r2SCAN+rVV10 gives IrI3 (R-3) an energy above the convex hull of 0.0 meV/atom, a cohesive energy per atom of 3.18 eV per atom, a D_calc of 7.26 g/cm³ and a formation energy per atom including spin-orbit coupling of -0.167 eV per atom. In the lab, IrI3 (monoclinic, C2/m) shows a density of 7.4 g/cm³. r2SCAN+rVV10 predicts that Mg1 Se1 (Pmmn) has an energy above the convex hull of 100 meV/atom, a cohesive energy per atom of 3.63 eV per atom and a D_calc of 3.09 g/cm³. In experiments on Mg1 Se1 (phase not stated), the cohesive energy is 662 kJ/mol (heats of formation) and the density is 4.21 g/cm³. r2SCAN+rVV10 gives C₂₂H₂₄O₂ (P1̄) an energy above the convex hull of 121 meV/atom, a cohesive energy per atom of 4.97 eV per atom and a D_calc of 1.30 g/cm³. DFT-r2SCAN gives Lu15YO24 (C2) an energy above the convex hull of 1 meV/atom, a cohesive energy per atom of 7.29 eV per atom and a D_calc of 9.21 g/cm³. DFT-r2SCAN predicts that EuTiO3Br (C2/m) has an energy above the convex hull of 1 meV/atom, a cohesive energy per atom of 5.80 eV per atom and a D_calc of 5.57 g/cm³. r2SCAN+rVV10 predicts that Cl6 Cs2 In1 Nd1 (P2₁/c) (remark: 4f levels left out) has an energy above the convex hull of 54 meV/atom and a D_calc of 3.45 g/cm³. DFT-r2SCAN predicts that Cu1 Fe1 I1 O6 (Pc) has an energy above the convex hull of 19 meV/atom, a cohesive energy per atom of 3.73 eV per atom, a D_calc of 5.86 g/cm³ and a formation energy per atom including spin-orbit coupling of -0.731 eV per atom. r2SCAN+rVV10 gives Sr3Pb3SnS8 (R-3m) an energy above the convex hull of 52 meV/atom, a cohesive energy per atom of 4.21 eV per atom, a D_calc of 5.01 g/cm³ and a formation energy per atom including spin-orbit coupling of -1.279 eV per atom. r2SCAN+rVV10 predicts that RbBeScTe3 (Cmcm) has an energy above the convex hull of 6 meV/atom, a cohesive energy per atom of 3.87 eV per atom, a D_calc of 4.72 g/cm³ and a formation energy per atom including spin-orbit coupling of -1.122 eV per atom. r2SCAN+rVV10 predicts that K2LiIrCl6 (P-3m1) has an energy above the convex hull of 0.0 meV/atom, a cohesive energy per atom of 3.57 eV per atom, a D_calc of 3.42 g/cm³ and a formation energy per atom including spin-orbit coupling of -1.679 eV per atom. DFT-r2SCAN gives Cs6 O6 Po1 (R3̄) an energy above the convex hull of 0.0 meV/atom, a cohesive energy per atom of 3.11 eV per atom, a D_calc of 5.67 g/cm³ and a formation energy per atom including spin-orbit coupling of -1.263 eV per atom. r2SCAN+rVV10 predicts that Al1 Cl6 Cs2 Li1 (P3̄m1) has an energy above the convex hull of 0.0 meV/atom, a cohesive energy per atom of 3.68 eV per atom and a D_calc of 3.26 g/cm³. r2SCAN+rVV10 gives Ba2 C1 Cl2 N2 (C2/m) an energy above the convex hull of 0.0 meV/atom, a cohesive energy per atom of 5.36 eV per atom and a D_calc of 3.74 g/cm³. DFT-r2SCAN predicts that O6 Ra2 Sc1 Ta1 (Fm3̄m) has an energy above the convex hull of 0.0 meV/atom, a cohesive energy per atom of 6.60 eV per atom, a D_calc of 8.88 g/cm³ and a formation energy per atom including spin-orbit coupling of -3.401 eV per atom. DFT-r2SCAN predicts that CuInHfSe3 (Cmcm) has an energy above the convex hull of 74 meV/atom, a cohesive energy per atom of 4.30 eV per atom, a D_calc of 7.05 g/cm³ and a formation energy per atom including spin-orbit coupling of -0.926 eV per atom. DFT-r2SCAN predicts that F9 Rb3 Sc2 (R3̄c) has an energy above the convex hull of 35 meV/atom, a cohesive energy per atom of 5.05 eV per atom and a D_calc of 3.67 g/cm³. DFT-r2SCAN predicts that Cs2KMg2F7 (I4/mmm) has an energy above the convex hull of 8 meV/atom, a cohesive energy per atom of 4.41 eV per atom and a D_calc of 4.22 g/cm³. r2SCAN+rVV10 predicts that C₁₄H₁₁FN₂OS (P1̄) has an energy above the convex hull of 234 meV/atom, a cohesive energy per atom of 5.15 eV per atom and a D_calc of 1.45 g/cm³. r2SCAN+rVV10 gives Au1 Cs3 S1 (Pnma) an energy above the convex hull of 53 meV/atom, a cohesive energy per atom of 2.69 eV per atom, a D_calc of 4.95 g/cm³ and a formation energy per atom including spin-orbit coupling of -0.818 eV per atom. r2SCAN+U+rVV10 predicts that NaFeCl3 (P21/m) has an energy above the convex hull of 27 meV/atom and a D_calc of 2.73 g/cm³. r2SCAN+rVV10 gives As1 Cs1 Ge1 Te3 (P2₁/m) an energy above the convex hull of 60 meV/atom, a cohesive energy per atom of 2.96 eV per atom, a D_calc of 5.19 g/cm³ and a formation energy per atom including spin-orbit coupling of -0.385 eV per atom. r2SCAN+rVV10 gives Cl6 K1 Rb2 Y1 (P2₁/c) an energy above the convex hull of 9 meV/atom, a cohesive energy per atom of 3.99 eV per atom and a D_calc of 2.67 g/cm³. r2SCAN+rVV10 gives K2NaYCl6 (P21/c) an energy above the convex hull of 12 meV/atom, a cohesive energy per atom of 3.99 eV per atom and a D_calc of 2.44 g/cm³. r2SCAN+rVV10 predicts that K2GeTe5 (I4/mcm) has an energy above the convex hull of 0.0 meV/atom, a cohesive energy per atom of 2.89 eV per atom, a D_calc of 4.90 g/cm³ and a formation energy per atom including spin-orbit coupling of -0.580 eV per atom. DFT-r2SCAN gives orthorhombic AgTaO₃ an energy above the convex hull of 0.0 meV/atom, a cohesive energy per atom of 6.10 eV per atom, a D_calc of 9.23 g/cm³ and a formation energy per atom including spin-orbit coupling of -2.225 eV per atom. When AgTaO3 (perovskite type) is measured, the density is 9.244 g/cm³ (X-ray cell volume). r2SCAN+rVV10 predicts that Bi2 Ca1 Cd1 Cs2 (P4̄m2) has an energy above the convex hull of 0.0 meV/atom, a cohesive energy per atom of 2.42 eV per atom, a D_calc of 5.74 g/cm³ and a formation energy per atom including spin-orbit coupling of -0.712 eV per atom. DFT-r2SCAN gives F8 K1 Np1 Rb2 (I4̄m2) an energy above the convex hull of 3 meV/atom, a cohesive energy per atom of 4.54 eV per atom, a D_calc of 4.50 g/cm³ and a formation energy per atom including spin-orbit coupling of -3.407 eV per atom. r2SCAN+rVV10 predicts that Cl6 Rb2 Rh1 Tl1 (Fm3̄m) has an energy above the convex hull of 29 meV/atom, a cohesive energy per atom of 3.32 eV per atom, a D_calc of 4.00 g/cm³ and a formation energy per atom including spin-orbit coupling of -1.532 eV per atom. r2SCAN+U gives Co1 Hg1 O7 V2 (C2) an energy above the convex hull of 2 meV/atom, a D_calc of 5.40 g/cm³ and a formation energy per atom including spin-orbit coupling of -1.835 eV per atom. r2SCAN+U gives Li2MnNpCl8 (P2/m) an energy above the convex hull of 29 meV/atom and a D_calc of 3.36 g/cm³. r2SCAN+rVV10 predicts that Mn1 Rb2 S2 Se1 (C2/m) has an energy above the convex hull of 98 meV/atom, a cohesive energy per atom of 3.41 eV per atom and a D_calc of 3.43 g/cm³. r2SCAN+rVV10 gives Br6 Cu1 K1 Te1 (C2) an energy above the convex hull of 70 meV/atom, a cohesive energy per atom of 2.53 eV per atom, a D_calc of 3.99 g/cm³ and a formation energy per atom including spin-orbit coupling of -0.700 eV per atom.